Simulation summary

Within PBEsol, ZnCdNbN3 (Cm) is found to have a cell volume V of 659.1 Å³, a number of atoms in the cell of 48 and a volume per atom of 13.73 Å³.